DFT results

* cubic Na₂Sn₂S₃ [#199]: DFT (r2SCAN) magnetic moment per formula unit 0.00 μB
* BiCuS2 [Pnma]: DFT (r2SCAN) magnetic moment per formula unit 0.00 μB
* monoclinic MnPtCu₄ [#12]: DFT (r2SCAN) magnetic moment per formula unit 0.00 μB
* tetragonal GdFeSi [#129]: DFT (r2SCAN) magnetic moment per formula unit 5.39 μB